formula; space group; case; method; remark; ρλ along the c-axis [10⁻¹⁶ Ω m²]
Al3CuRu2; P3m1, No. 156; -; DFT-r2SCAN; doubtful; 102.1
NSnTi2; R3m, No. 160; -; DFT-r2SCAN; doubtful; 28.41
CHf2N2Ti; I4mm, No. 107; -; DFT-r2SCAN; -; 14.54
Au2Cd2La; I4/mmm, No. 139; on the lattice of LaAu2Ag2; DFT-r2SCAN; -; 15.23